First-principles data

Calculations on SbBr11 [P-1] with r2SCAN+rVV10 yield an atomisation energy per atom of 1.80 eV per atom, a crystal density of 4.16 g/cm^3 and a DFT+SOC formation energy of -0.208 eV per atom.
Calculations on Na2LaCeSn2 [P-6m2] with r2SCAN meta-GGA yield an atomisation energy per atom of 3.38 eV per atom, a crystal density of 5.16 g/cm^3 and a DFT+SOC formation energy of -0.615 eV per atom.